| formula | space group | theory | result |
|---|---|---|---|
| TaSnSSe3 | P3m1, trigonal | r2SCAN+rVV10 | conventional cell volume 141.6 Å³; number of atoms in the cell 6; volume per atom 23.59 Å³ |
| Sc2In4O9 | P-3c1, trigonal | r2SCAN meta-GGA | conventional cell volume (30 atoms) 372.3 Å³ |
| LuNiC2 | Amm2, orthorhombic | r2SCAN meta-GGA | conventional cell volume 91.36 Å³; number of formula units Z 2 |
| InAsO3 | R3m, rhombohedral | HSE06+D3 | conventional cell volume (hexagonal axes) 227.6 Å³; number of atoms in the cell 15 |